Calculated properties

Compound & Space group & System & Functional & Average isomer shift relative to Ru metal [mm/s] \\
\hline
Ta$_4$CrRu$_3$ & P4/mmm & Mössbauer hyperfine parameters of 99Ru & r2SCAN & -0.01 \\
Sc4MgRu3 & P4/mmm & 99Ru Mössbauer spectrum & r2SCAN & -0.08 \\
Y6Ru2In & Immm & 99Ru Mössbauer spectrum & r2SCAN & 0.17 \\
Ru2Si & C2/m & 99Ru Mössbauer spectrum & r2SCAN & -0.21 \\
Ta$_6$Ru$_5$Rh & C2/m & Mössbauer hyperfine parameters of 99Ru & r2SCAN & 0.01 \\
YHf$_3$Ru$_4$ & R$\bar{3}$m & Mössbauer hyperfine parameters of 99Ru & r2SCAN & -0.12 \\
Hf$_5$Ru$_4$Au & P4/mmm & Mössbauer hyperfine parameters of 99Ru & r2SCAN & -0.07 \\
Sc4Ru3Sn & R-3m & 99Ru Mössbauer spectrum & r2SCAN & -0.14 \\
Ru$_2$Sn$_3$ & Pcca & Mössbauer hyperfine parameters of 99Ru & r2SCAN & -0.70 \\